Crystal; Symmetry; Case; experiment; Theory; Remark; Result
monoclinic Sr2Sb2O2Se3; C2/m; conduction-band electrons; -; r2SCAN with spin–orbit coupling; The undoped crystal's own electrons and holes change the coefficient by 10 μV/K or more up to 10¹⁸ per cm³ at 900 K, and the second set's often at heavier doping and lower temperature too. Those values hang on the gap, and on giving electrons and holes the same relaxation time. r2SCAN usually makes a gap too narrow. HSE06 gives these bands a gap of 1.12 eV; "Seebeck coefficient at 900 K (doping 1e+18 per cm³) -517 μV/K; Seebeck coefficient at 900 K (doping 1e+19 per cm³) -462 μV/K; Seebeck coefficient at 900 K (doping 1e+20 per cm³) -272 μV/K; Seebeck coefficient at 900 K (doping 1e+21 per cm³) -112 μV/K"
tetragonal YCu2O4 (110) surface; I41/a; top layer half a plane of Y, then O, from the bulk band edges; -; HSE06; -; surface ionization energy 5.6 eV
BaTaF7; P21/m; holes; -; r2SCAN with spin–orbit coupling; The holes are so heavy that they may hop rather than move in bands, which the calculation assumes; "Seebeck coefficient at 600 K (doping 1e+18 per cm³) 848 μV/K; Seebeck coefficient at 600 K (doping 1e+19 per cm³) 650 μV/K; Seebeck coefficient at 600 K (doping 1e+20 per cm³) 452 μV/K; Seebeck coefficient at 600 K (doping 1e+21 per cm³) 254 μV/K"
orthorhombic PbAl2O4 (120) surface; Ama2; top layer half a plane of O, then O and Al, from the bulk band edges; -; r2SCAN; -; surface ionization energy 6.9 eV
cadmium(0001)/beryllium aluminate (100) stack; -; -; -; r2SCAN+rVV10; this method failed a lab check: a work of adhesion's change between two substrates; "work of separation 1.18 J/m²; work of adhesion (at most twice the metal's surface energy) 0.92 J/m²; contact angle 0 degrees"
monoclinic Ba4RhO; P2/m; -; -; r2SCAN+rVV10; -; calculated band gap 0.0 eV
hexagonal Gd2Tl; P63/mmc; -; -; r2SCAN; -; calculated band gap 0.0 eV
orthorhombic Nd2Cu2O5; Pbam; -; -; r2SCAN+U; -; "mean Bader charge (Nd) 2.18 e; mean Bader charge (Cu) 1.09 e; mean Bader charge (O) -1.31 e"
tetragonal BaNd2MnS5; I4/mcm; -; -; r2SCAN shifted to the HSE06 gap; -; "refractive index at long wavelengths 2.56; electronic permittivity 6.53; refractive index at 589 nm 2.78; birefringence at long wavelengths 0.026; birefringence at 589 nm 0.042; onset of direct absorption at 1 per μm 2.43 eV"
orthorhombic NbV3Mo2Si2; Pmm2; +1.5% [010] uniaxial strain; -; OFR2; -; density of states within about 0.2 eV of the Fermi level 0.656 states/eV per atom
triclinic C22H20Mn2N4O12P2; P-1; -; -; r2SCAN+rVV10; -; "elastic constant (C45) 1.5 GPa; elastic constant (C46) -1.0 GPa; elastic constant (C56) 0.3 GPa"
cotunnite HfO2; Pnma; +3% biaxial strain in the (001) plane; -; r2SCAN; doubtful; "hole mass (harmonic mean over directions) 0.975 m_e; energy relative to the unstrained cell 22.37 meV/atom"
trigonal Mg3Mn3Se4Te2; P3m1; in the Mg3Zn3Se4Te2 lattice; -; PBEsol+DMFT; -; "largest lasting moment of a d shell in the paramagnet 4.806 μB; largest instantaneous moment of a d shell 4.826 μB"
Ca3Ti2VN6; P-3m1; double counting: fixed, bands: pbesol, kelvin: 600; -; PBEsol+DMFT at 600 K with a fixed double counting; -; magnetic ions' share of the states at the poorer edge of the gap by DMFT, taken as 0 if there is no gap or a wide band sets it 0.00 %
tetragonal HfMnCo2Ir2Ga2; P-4m2; -; -; r2SCAN; -; net magnetic moment 0.6 μB/atom
rhombohedral molybdenum disulfide (0001) grown on cubic gallium nitride (111)A; -; -; -; r2SCAN+rVV10; -; "work of separation 0.530 J/m²; shortest distance across 1.61 Å; interface dipole 0.150 eV"
triclinic Na2Be4(B2O5)(BO3)2; P1; -; -; r2SCAN+rVV10; -; calculated least direct gap 5.58 eV
orthorhombic NaLiSn2S4; Fmm2; -; -; r2SCAN; -; "mean Bader basin volume (Na) 9.1 Å³; mean Bader basin volume (Li) 3.7 Å³; mean Bader basin volume (Sn) 20.8 Å³; mean Bader basin volume (S) 31.0 Å³"
monoclinic Ag2Ga2Te3S; C2; conduction-band electrons; -; r2SCAN with spin–orbit coupling; -; "Seebeck coefficient at 300 K (doping 1e+18 per cm³) -217 μV/K; Seebeck coefficient at 300 K (doping 1e+19 per cm³) -75 μV/K; Seebeck coefficient at 300 K (doping 1e+20 per cm³) -25 μV/K"
CuBr2; C2/m; -; Curie-Weiss temperature -246 K (monoclinic); r2SCAN+U+rVV10; -; Curie Weiss temperature -95 K
triclinic LiCr2Mo3O12; P-1; -; -; r2SCAN+U; -; net magnetic moment 0.0 μB/atom
CaMg2AgIn4; R-3m; -; -; r2SCAN; -; volume 24 Å³/atom
monoclinic SrCa7Mn7TiO22; Cm; -; -; r2SCAN+U; -; "mean Bader basin volume (Sr) 15.5 Å³; mean Bader basin volume (Ca) 11.6 Å³; mean Bader basin volume (Mn) 8.0 Å³; mean Bader basin volume (Ti) 7.7 Å³; mean Bader basin volume (O) 12.4 Å³"
cubic rubidium telluride (110) grown on tetragonal copper gallium diselenide (101); -; -; -; r2SCAN+rVV10; -; "work of separation 0.585 J/m²; shortest distance across 2.63 Å; interface dipole -2.54 eV"
LiSr2NH2; Pnma; (101) surface, ending in SrH over H, from the bulk band edges; -; HSE06; -; surface ionization energy 3.1 eV
tetragonal dihafnium silicide (101) grown on hexagonal aluminum nitride (11-20), lattice match 2; -; -; -; r2SCAN+rVV10; this method failed a lab check: work of separation; work of separation 2.39 J/m²
orthorhombic FeTi2TaO8; Cmmm; -; -; PBEsol+U, on the structure from r2SCAN+U; -; electronic permittivity 7.35
cubic WCo2Al; Fm-3m; -; -; r2SCAN; -; "density of states within about 0.2 eV of the Fermi level 0.474 states/eV per atom; mean Fermi velocity 3.703 10⁵ m/s; spin polarisation near the Fermi level 85.71 %; largest spin moment on one atom 1.414 μB"
WSi; P4/nmm; -; -; the Boltzmann equation for a metal (r2SCAN, scaled by Ziman's formula, with PBEsol's spin-orbit correction); -; phonon-limited resistivity at 77 K by Ziman's formula in r2SCAN, with any correction for spin-orbit coupling 1.92 μΩ cm
orthorhombic SrSbF5; Pbcm; -; -; HSE06; -; "calculated least direct gap 6.31 eV; calculated band gap with spin-orbit coupling 6.15 eV; calculated least direct gap with spin-orbit coupling 6.26 eV"
hexagonal Pt2HfIn; P63/mmc; -; -; r2SCAN; -; "interband ε2 (3 eV) 17; interband ε2 (5 eV) 9.8"
orthorhombic PtGa3; Cmcm; -; -; r2SCAN; -; "colour CIELAB (L*) 82; colour CIELAB (a*) 1; colour CIELAB (b*) -2; colour CIELAB (C*) 2"